At the DFT (PBEsol) level, a neutral Sn-on-Al antisite (4-fold site) in Ba3Sr2Al5Sn (P-6m2) (33-atom cell, from the pure elements) shows a formation energy E<sub>f</sub> of -0.51 eV.
At the r2SCAN meta-GGA level, RhCo<sub>4</sub>Ga<sub>5</sub> (P4/mmm) shows a near-Fermi-level density of states (DOS, window half-width ≈ 0.2 eV) of 0.404 states/eV per atom, an electron spin polarization in an energy window around E<sub>F</sub> of 33.85 % and a max. atomic spin moment m<sub>s</sub> of 0.625 μ_B.
At the r2SCAN+rVV10 level, K<sub>3</sub>TeI<sub>7</sub> (Cm) shows a heat of formation of -0.94 eV atom⁻¹.
According to HSE06 hybrid DFT, TiSn<sub>3</sub>S<sub>7</sub>Te (P3m1) (ε = +2.4% along [11-20], all other strain components zero) has a calculated band-gap energy of 0.00 eV.